Computed values

Formula  Space group  Case  Theory  Lowest ω_opt(Γ) (< 0 if imaginary) [cm-1]
CaCo₂O₆  P3̄1m, No. 162  at the lattice parameters of CaIr₂O₆  MACE-MPA-0 (machine-learned potential)  -188.8
Sr₃InO  Pm3̄m, No. 221  +1% (001) biaxial strain  HSE06  80.02
Ga₂AlAs₂P  Imm2, No. 44  -  PBEsol  77.93
MoCr₅  C2/m, No. 12  -  r2SCAN  168.7